Calculated properties

According to HSE06 + spin-orbit coupling, electrons as charge carriers in VCa3N3 (space group Cmcm, #63) has a 300 K Seebeck coefficient when doped to 1e+18 carriers per cubic centimeter of -654 μV/K, a 300 K Seebeck coefficient when doped to 1e+19 carriers per cubic centimeter of -456 μV/K, a 300 K Seebeck coefficient when doped to 1e+20 carriers per cubic centimeter of -262 μV/K and a 300 K Seebeck coefficient when doped to 1e+21 carriers per cubic centimeter of -105 μV/K.
According to r2SCAN + spin-orbit coupling, holes in CuAs3O8 (space group C2/m) (remark: The undoped crystal's own electrons and holes change the coefficient by 10 μV/K or more up to 10²⁰ per cm³ at 300 K, up to 10²¹ at 600 K and up to 10²¹ at 900 K, and the second set's often at heavier doping and lower temperature too. Those values, of which some even have their sign reversed, hang on the gap, and on giving electrons and holes the same relaxation time. r2SCAN usually makes a gap too narrow. HSE06 gives these bands a gap of 0.96 eV; The holes are so heavy that they may hop rather than move in bands, which the calculation assumes) has a 300 K Seebeck coefficient when doped to 1e+18 carriers per cubic centimeter of -175 μV/K, a 300 K Seebeck coefficient when doped to 1e+19 carriers per cubic centimeter of -148 μV/K, a 300 K Seebeck coefficient when doped to 1e+20 carriers per cubic centimeter of 216 μV/K and a 300 K Seebeck coefficient when doped to 1e+21 carriers per cubic centimeter of 187 μV/K.
At the r2SCAN + spin-orbit coupling level, free holes in Sn3SeS2 (space group P-3m1, #164) (remark: The undoped crystal's own electrons and holes change the coefficient by 10 μV/K or more up to 10¹⁹ per cm³ at 300 K, up to 10²⁰ at 600 K and up to 10²⁰ at 900 K, and the second set's often at heavier doping and lower temperature too. Those values, of which some even have their sign reversed, hang on the gap, and on giving electrons and holes the same relaxation time. r2SCAN usually makes a gap too narrow. HSE06 gives these bands a gap of 0.16 eV) shows a 300 K Seebeck coefficient when doped to 1e+19 carriers per cubic centimeter of 251 μV/K, a 300 K Seebeck coefficient when doped to 1e+20 carriers per cubic centimeter of 90 μV/K and a 300 K Seebeck coefficient when doped to 1e+21 carriers per cubic centimeter of 42 μV/K.
At the r2SCAN + spin-orbit coupling level, electrons in BaMg2Sn2 (space group P4/nmm) (remark: The undoped crystal's own electrons and holes change the coefficient by 10 μV/K or more up to 10²⁰ per cm³ at 300 K, up to 10²⁰ at 600 K and up to 10²¹ at 900 K, and the second set's often at heavier doping and lower temperature too. Those values, of which some even have their sign reversed, hang on the overlap, and on giving electrons and holes the same relaxation time. r2SCAN can close a real gap. HSE06 gives these bands no gap) shows a 300 K Seebeck coefficient when doped to 1e+18 carriers per cubic centimeter of 3 μV/K, a 300 K Seebeck coefficient when doped to 1e+19 carriers per cubic centimeter of 3 μV/K, a 300 K Seebeck coefficient when doped to 1e+20 carriers per cubic centimeter of 3 μV/K and a 300 K Seebeck coefficient when doped to 1e+21 carriers per cubic centimeter of 0 μV/K.
At the r2SCAN + spin-orbit coupling level, electrons as charge carriers in Cd2P3Cl (space group C2/c, #15) shows a 300 K Seebeck coefficient when doped to 1e+18 carriers per cubic centimeter of -428 μV/K, a 300 K Seebeck coefficient when doped to 1e+19 carriers per cubic centimeter of -236 μV/K, a 300 K Seebeck coefficient when doped to 1e+20 carriers per cubic centimeter of -84 μV/K and a 300 K Seebeck coefficient when doped to 1e+21 carriers per cubic centimeter of -17 μV/K.
According to HSE06 + spin-orbit coupling, free holes in scheelite-type MoCaO4 has a 300 K Seebeck coefficient when doped to 1e+18 carriers per cubic centimeter of 737 μV/K, a 300 K Seebeck coefficient when doped to 1e+19 carriers per cubic centimeter of 539 μV/K, a 300 K Seebeck coefficient when doped to 1e+20 carriers per cubic centimeter of 344 μV/K and a 300 K Seebeck coefficient when doped to 1e+21 carriers per cubic centimeter of 166 μV/K.
According to HSE06 + spin-orbit coupling, electrons as charge carriers in Th2N2Te (space group I4/mmm, #139) has a 300 K Seebeck coefficient when doped to 1e+18 carriers per cubic centimeter of -708 μV/K, a 300 K Seebeck coefficient when doped to 1e+19 carriers per cubic centimeter of -509 μV/K, a 300 K Seebeck coefficient when doped to 1e+20 carriers per cubic centimeter of -313 μV/K and a 300 K Seebeck coefficient when doped to 1e+21 carriers per cubic centimeter of -125 μV/K.
According to HSE06 + spin-orbit coupling, electrons as charge carriers in ZrS3 (space group P21/m, #11) has a 300 K Seebeck coefficient when doped to 1e+18 carriers per cubic centimeter of -526 μV/K, a 300 K Seebeck coefficient when doped to 1e+19 carriers per cubic centimeter of -329 μV/K, a 300 K Seebeck coefficient when doped to 1e+20 carriers per cubic centimeter of -143 μV/K and a 300 K Seebeck coefficient when doped to 1e+21 carriers per cubic centimeter of -24 μV/K.
According to r2SCAN + spin-orbit coupling, electrons as charge carriers in RhScZnO4 (space group Imma, #74) has a 300 K Seebeck coefficient when doped to 1e+18 carriers per cubic centimeter of -430 μV/K, a 300 K Seebeck coefficient when doped to 1e+19 carriers per cubic centimeter of -238 μV/K, a 300 K Seebeck coefficient when doped to 1e+20 carriers per cubic centimeter of -83 μV/K and a 300 K Seebeck coefficient when doped to 1e+21 carriers per cubic centimeter of -56 μV/K.
At the r2SCAN + spin-orbit coupling level, electrons in Na3LiP2O7 (space group C2221) shows a 300 K Seebeck coefficient when doped to 1e+18 carriers per cubic centimeter of -411 μV/K, a 300 K Seebeck coefficient when doped to 1e+19 carriers per cubic centimeter of -219 μV/K and a 300 K Seebeck coefficient when doped to 1e+20 carriers per cubic centimeter of -67 μV/K.
According to HSE06 + spin-orbit coupling, electrons as charge carriers in In8Ba8O19 (space group Cm, #8) has a 300 K Seebeck coefficient when doped to 1e+18 carriers per cubic centimeter of -413 μV/K, a 300 K Seebeck coefficient when doped to 1e+19 carriers per cubic centimeter of -221 μV/K, a 300 K Seebeck coefficient when doped to 1e+20 carriers per cubic centimeter of -73 μV/K and a 300 K Seebeck coefficient when doped to 1e+21 carriers per cubic centimeter of -11 μV/K.
According to r2SCAN + spin-orbit coupling, holes in SrLaAsTe (space group R3m) (remark: The undoped crystal's own electrons and holes change the coefficient by 10 μV/K or more up to 10¹⁸ per cm³ at 900 K, and the second set's often at heavier doping and lower temperature too. Those values hang on the gap, and on giving electrons and holes the same relaxation time. r2SCAN usually makes a gap too narrow. HSE06 gives these bands a gap of 1.12 eV) has a 300 K Seebeck coefficient when doped to 1e+18 carriers per cubic centimeter of 419 μV/K, a 300 K Seebeck coefficient when doped to 1e+19 carriers per cubic centimeter of 236 μV/K, a 300 K Seebeck coefficient when doped to 1e+20 carriers per cubic centimeter of 106 μV/K and a 300 K Seebeck coefficient when doped to 1e+21 carriers per cubic centimeter of 36 μV/K.
At the r2SCAN + spin-orbit coupling level, electrons as charge carriers in ordered Hg0.5Cd0.5S (space group Pmn21, #31) (remark: The undoped crystal's own electrons and holes change the coefficient by 10 μV/K or more up to 10¹⁸ per cm³ at 900 K, and the second set's often at heavier doping and lower temperature too. Those values hang on the gap, and on giving electrons and holes the same relaxation time. r2SCAN usually makes a gap too narrow. HSE06 gives these bands a gap of 1.25 eV) shows a 300 K Seebeck coefficient when doped to 1e+18 carriers per cubic centimeter of -196 μV/K and a 300 K Seebeck coefficient when doped to 1e+19 carriers per cubic centimeter of -65 μV/K.
According to r2SCAN + spin-orbit coupling, free holes in AlAgSiSe4 (space group I-4, #82) has a 300 K Seebeck coefficient when doped to 1e+18 carriers per cubic centimeter of 620 μV/K, a 300 K Seebeck coefficient when doped to 1e+19 carriers per cubic centimeter of 423 μV/K, a 300 K Seebeck coefficient when doped to 1e+20 carriers per cubic centimeter of 236 μV/K and a 300 K Seebeck coefficient when doped to 1e+21 carriers per cubic centimeter of 89 μV/K.
According to r2SCAN + spin-orbit coupling, electrons in MgZn2S3 (space group Imm2) has a 300 K Seebeck coefficient when doped to 1e+18 carriers per cubic centimeter of -304 μV/K, a 300 K Seebeck coefficient when doped to 1e+19 carriers per cubic centimeter of -129 μV/K and a 300 K Seebeck coefficient when doped to 1e+20 carriers per cubic centimeter of -34 μV/K.
According to r2SCAN + spin-orbit coupling, holes in Al2SbAs (space group I-42d) has a 300 K Seebeck coefficient when doped to 1e+18 carriers per cubic centimeter of 459 μV/K, a 300 K Seebeck coefficient when doped to 1e+19 carriers per cubic centimeter of 272 μV/K, a 300 K Seebeck coefficient when doped to 1e+20 carriers per cubic centimeter of 119 μV/K and a 300 K Seebeck coefficient when doped to 1e+21 carriers per cubic centimeter of 42 μV/K.
At the HSE06 + spin-orbit coupling level, holes in rhombohedral Ca3SiO5 (space group R3m) shows a 300 K Seebeck coefficient when doped to 1e+18 carriers per cubic centimeter of 666 μV/K, a 300 K Seebeck coefficient when doped to 1e+19 carriers per cubic centimeter of 468 μV/K, a 300 K Seebeck coefficient when doped to 1e+20 carriers per cubic centimeter of 274 μV/K and a 300 K Seebeck coefficient when doped to 1e+21 carriers per cubic centimeter of 100 μV/K.
At the HSE06 + spin-orbit coupling level, free holes in Be2TlF5 (space group C2/c, #15) shows a 300 K Seebeck coefficient when doped to 1e+18 carriers per cubic centimeter of 773 μV/K, a 300 K Seebeck coefficient when doped to 1e+19 carriers per cubic centimeter of 574 μV/K, a 300 K Seebeck coefficient when doped to 1e+20 carriers per cubic centimeter of 376 μV/K and a 300 K Seebeck coefficient when doped to 1e+21 carriers per cubic centimeter of 180 μV/K.
According to HSE06 + spin-orbit coupling, free holes in VO5As (space group Pnma, #62) has a 300 K Seebeck coefficient when doped to 1e+18 carriers per cubic centimeter of 719 μV/K, a 300 K Seebeck coefficient when doped to 1e+19 carriers per cubic centimeter of 520 μV/K, a 300 K Seebeck coefficient when doped to 1e+20 carriers per cubic centimeter of 322 μV/K and a 300 K Seebeck coefficient when doped to 1e+21 carriers per cubic centimeter of 128 μV/K.
At the HSE06 + spin-orbit coupling level, free holes in Ge2O3 (space group R-3, #148) shows a 300 K Seebeck coefficient when doped to 1e+18 carriers per cubic centimeter of 441 μV/K, a 300 K Seebeck coefficient when doped to 1e+19 carriers per cubic centimeter of 248 μV/K, a 300 K Seebeck coefficient when doped to 1e+20 carriers per cubic centimeter of 90 μV/K and a 300 K Seebeck coefficient when doped to 1e+21 carriers per cubic centimeter of 28 μV/K.
At the r2SCAN + spin-orbit coupling level, free holes in NbTaLi2O6 (space group R3, #146) shows a 300 K Seebeck coefficient when doped to 1e+18 carriers per cubic centimeter of 705 μV/K, a 300 K Seebeck coefficient when doped to 1e+19 carriers per cubic centimeter of 508 μV/K, a 300 K Seebeck coefficient when doped to 1e+20 carriers per cubic centimeter of 321 μV/K and a 300 K Seebeck coefficient when doped to 1e+21 carriers per cubic centimeter of 176 μV/K.
At the r2SCAN + spin-orbit coupling level, free holes in wurtzstannite SnZnCu2S4 (remark: The undoped crystal's own electrons and holes change the coefficient by 10 μV/K or more up to 10¹⁹ per cm³ at 600 K and up to 10²⁰ at 900 K, and the second set's often at heavier doping and lower temperature too. Those values, of which some even have their sign reversed, hang on the gap, and on giving electrons and holes the same relaxation time. r2SCAN usually makes a gap too narrow. HSE06 gives these bands a gap of 1.22 eV) shows a 300 K Seebeck coefficient when doped to 1e+18 carriers per cubic centimeter of 507 μV/K, a 300 K Seebeck coefficient when doped to 1e+19 carriers per cubic centimeter of 313 μV/K, a 300 K Seebeck coefficient when doped to 1e+20 carriers per cubic centimeter of 146 μV/K and a 300 K Seebeck coefficient when doped to 1e+21 carriers per cubic centimeter of 70 μV/K.
At the r2SCAN + spin-orbit coupling level, electrons as charge carriers in WLi4O5 (space group P-1, #2) shows a 300 K Seebeck coefficient when doped to 1e+18 carriers per cubic centimeter of -747 μV/K, a 300 K Seebeck coefficient when doped to 1e+19 carriers per cubic centimeter of -549 μV/K, a 300 K Seebeck coefficient when doped to 1e+20 carriers per cubic centimeter of -351 μV/K and a 300 K Seebeck coefficient when doped to 1e+21 carriers per cubic centimeter of -155 μV/K.
At the r2SCAN + spin-orbit coupling level, free holes in alpha-Be3N2 shows a 300 K Seebeck coefficient when doped to 1e+18 carriers per cubic centimeter of 651 μV/K, a 300 K Seebeck coefficient when doped to 1e+19 carriers per cubic centimeter of 453 μV/K, a 300 K Seebeck coefficient when doped to 1e+20 carriers per cubic centimeter of 258 μV/K and a 300 K Seebeck coefficient when doped to 1e+21 carriers per cubic centimeter of 91 μV/K.
At the HSE06 + spin-orbit coupling level, holes in YAgW2O8 (space group C2/m) shows a 300 K Seebeck coefficient when doped to 1e+18 carriers per cubic centimeter of 680 μV/K, a 300 K Seebeck coefficient when doped to 1e+19 carriers per cubic centimeter of 481 μV/K, a 300 K Seebeck coefficient when doped to 1e+20 carriers per cubic centimeter of 284 μV/K and a 300 K Seebeck coefficient when doped to 1e+21 carriers per cubic centimeter of 94 μV/K.
According to r2SCAN + spin-orbit coupling, electrons as charge carriers in lithium niobite (NbLiO2) has a 300 K Seebeck coefficient when doped to 1e+18 carriers per cubic centimeter of -652 μV/K, a 300 K Seebeck coefficient when doped to 1e+19 carriers per cubic centimeter of -456 μV/K, a 300 K Seebeck coefficient when doped to 1e+20 carriers per cubic centimeter of -272 μV/K and a 300 K Seebeck coefficient when doped to 1e+21 carriers per cubic centimeter of -146 μV/K.
At the HSE06 + spin-orbit coupling level, free holes in MoNa3O3N (space group Pmn21, #31) (remark: The holes are so heavy that they may hop rather than move in bands, which the calculation assumes) shows a 300 K Seebeck coefficient when doped to 1e+18 carriers per cubic centimeter of 826 μV/K, a 300 K Seebeck coefficient when doped to 1e+19 carriers per cubic centimeter of 627 μV/K, a 300 K Seebeck coefficient when doped to 1e+20 carriers per cubic centimeter of 430 μV/K and a 300 K Seebeck coefficient when doped to 1e+21 carriers per cubic centimeter of 239 μV/K.
According to HSE06 + spin-orbit coupling, electrons in cubic perovskite RbHgF3 (space group Pm-3m) has a 300 K Seebeck coefficient when doped to 1e+18 carriers per cubic centimeter of -369 μV/K, a 300 K Seebeck coefficient when doped to 1e+19 carriers per cubic centimeter of -182 μV/K and a 300 K Seebeck coefficient when doped to 1e+20 carriers per cubic centimeter of -53 μV/K.
According to HSE06 + spin-orbit coupling, electrons as charge carriers in orthorhombic Ti2La2O7 (space group Cmc21, #36) has a 300 K Seebeck coefficient when doped to 1e+18 carriers per cubic centimeter of -573 μV/K, a 300 K Seebeck coefficient when doped to 1e+19 carriers per cubic centimeter of -375 μV/K, a 300 K Seebeck coefficient when doped to 1e+20 carriers per cubic centimeter of -184 μV/K and a 300 K Seebeck coefficient when doped to 1e+21 carriers per cubic centimeter of -70 μV/K.
According to r2SCAN + spin-orbit coupling, electrons as charge carriers in Ta2ZnN4 (space group Fd-3m, #227) (remark: The undoped crystal's own electrons and holes change the coefficient by 10 μV/K or more up to 10¹⁸ per cm³ at 600 K and up to 10¹⁹ at 900 K, and the second set's often at heavier doping and lower temperature too. Those values hang on the gap, and on giving electrons and holes the same relaxation time. r2SCAN usually makes a gap too narrow. HSE06 gives these bands a gap of 1.10 eV) has a 300 K Seebeck coefficient when doped to 1e+18 carriers per cubic centimeter of -366 μV/K, a 300 K Seebeck coefficient when doped to 1e+19 carriers per cubic centimeter of -181 μV/K and a 300 K Seebeck coefficient when doped to 1e+20 carriers per cubic centimeter of -57 μV/K.
According to HSE06 + spin-orbit coupling, electrons as charge carriers in ordered In0.5Ga0.5S (space group I4/mcm, #140) has a 300 K Seebeck coefficient when doped to 1e+18 carriers per cubic centimeter of -59 μV/K, a 300 K Seebeck coefficient when doped to 1e+19 carriers per cubic centimeter of -93 μV/K and a 300 K Seebeck coefficient when doped to 1e+20 carriers per cubic centimeter of -31 μV/K.
At the HSE06 + spin-orbit coupling level, free holes in Nb2Bi2BaO9 (space group I4/mmm, #139) shows a 300 K Seebeck coefficient when doped to 1e+18 carriers per cubic centimeter of 627 μV/K, a 300 K Seebeck coefficient when doped to 1e+19 carriers per cubic centimeter of 430 μV/K, a 300 K Seebeck coefficient when doped to 1e+20 carriers per cubic centimeter of 242 μV/K and a 300 K Seebeck coefficient when doped to 1e+21 carriers per cubic centimeter of 84 μV/K.